Task: estimate the r²SCAN shifted to the HSE06 gap result for NaAuUS3 (Cmcm).
Answer: refractive index at long wavelengths 2.38, electronic permittivity 5.64, refractive index at 589 nm 2.52, birefringence at long wavelengths 0.372, birefringence at 589 nm 0.485 and onset of direct absorption at 1 per μm 2.53 eV

Q: What does MN12-SX give for KBa2BiO5 (Immm) (-2% biaxial strain in the (010) plane)?
A: The calculated smallest direct gap is 3.221 eV.

Task: estimate the DFT-r2SCAN result for ScRhAs (P-62m).
Answer: formation energy -1.21 eV per atom

Task: estimate the DFT-r2SCAN result for AuSbO4 (C2/c, monoclinic).
Answer: mean electron effective mass 4.80 electron masses

Q: What does HSE06 + spin-orbit coupling give for ordered Zr0.5Ti0.5Se2 (P2/m, monoclinic)?
A: The undoped conductivity over relaxation time (third, 300 K) is 0.0034 ×10¹⁸ per Ω m s, the undoped conductivity over relaxation time (third, 600 K) is 0.17 ×10¹⁸ per Ω m s and the undoped conductivity over relaxation time (third, 900 K) is 0.91 ×10¹⁸ per Ω m s.

Q: What does HSE12 give for La2Au6In (Fm-3m, cubic)?
A: The calculated band gap is 0.00 eV.

Task: estimate the DFT-r2SCAN result for ordered Hg0.5Cd0.5O (I-42d, tetragonal).
Answer: net magnetic moment 0.00 μB per atom

Task: estimate the DFT-r2SCAN result for Hf2Ni3Zn (P4mm, tetragonal).
Answer: interband ε2 (3 eV) 20 and interband ε2 (5 eV) 9.5

Task: estimate the DFT-r2SCAN result for Hf4InGeC2 (P-6m2, hexagonal).
Answer: bulk modulus 150 GPa

Task: estimate the DFT-HSE06 result for LiGaMn2O6 (R3, rhombohedral) (ferromagnetic).
Answer: largest spin moment on one atom 3.010 μB

Task: estimate the DFT-r2SCAN result for SrSn(IO3)6 (R-3).
Answer: nearest neighbours (I–O) 1.80 Å, nearest neighbours (Sn–O) 2.07 Å and nearest neighbours (Sr–O) 2.71 Å

Q: What does DFT-r2SCAN give for aluminium antimonide (AlSb) (P63/mmc, hexagonal)?
A: The bulk modulus is 67 GPa.
Experiment gives AlSb (F-43m) a bulk modulus of 59.3 GPa (single crystal, 300 K).

Task: estimate the DFT-HSE06 result for the Te_As–Si_As center in gallium monoarsenide (GaAs).
Answer: net spin moment (charge 0) 0 μB

Task: estimate the PET-OMAD-S (machine-learned potential) result for the In_Zn defect in LaPdCuZn (R3m, rhombohedral) (1 in every 8 substituted).
Answer: substitution energy -0.14 eV

Task: estimate the r²SCAN+rVV10 shifted to the HSE06 gap result for CsRbSn2As2 (P3m1, trigonal).
Answer: calculated onset above band gap 0.16 eV, onset of direct absorption at 10 per μm 2.08 eV, direct absorption at 589 nm 11 per μm and efficiency of an ideal solar cell 0.5 μm thick by direct absorption 19.7 %

Task: estimate the DFT-r2SCAN result for LaZrCo10 (Pmmm, orthorhombic).
Answer: site moments (La) -0.26 μB and site moments (Zr) -0.47 μB

Q: What does OFR2 give for chalcopyrite silver selenogallate (I-42d, tetragonal)?
A: The bulk modulus is 61 GPa.
In the lab, it shows a bulk modulus of 65 GPa (chalcopyrite).

Task: estimate the DFT-r2SCAN result for double perovskite Sr2InSbO6.
Answer: electrons per atom (filled shells, Sb 5p) 1.1, band centre from the valence band top (filled shells, Sb 5p) -4.12 eV, electrons per atom (filled shells, O 2p) 5.1 and band centre from the valence band top (filled shells, O 2p) -1.63 eV

Task: estimate the SCAN+rVV10 result for WTiRu2C4 (Pmm2, orthorhombic).
Answer: calculated band gap 0.00 eV

Task: estimate the DFT (LDA) result for C5FeO5 (C2/c, monoclinic) (at 0.5 GPa).
Answer: calculated smallest direct gap 3.567 eV

Q: What does DFT-PBEsol give for Ti6O (P-31m, trigonal) ((11-20) biaxial strain, ε = +2%)?
A: The lowest optical phonon at the zone centre (negative if imaginary) is 137.3 cm⁻¹.

Q: What does DFT-r2SCAN give for Zr5Ni2Pt (I4/mcm)?
A: The interband ε2 (3 eV) is 15 and the interband ε2 (5 eV) is 10.

Task: estimate the DFT-r2SCAN result for Rb3NaOs2O8 (P-3m1, trigonal).
Answer: electron density of states mass 7.3 m_e, effective density of conduction states at 300 K 5e+20 per cm³, distance to the next conduction band of its spin 0.01 eV, hole mass 15 m_e, hole density of states mass 12 m_e and effective density of valence states at 300 K 1e+21 per cm³

Task: estimate the r²SCAN+U result for chromium dichloride (CrCl2) (Pnnm, orthorhombic) (remark: without LO-TO splitting).
Answer: highest zone-center phonon frequency 342 cm⁻¹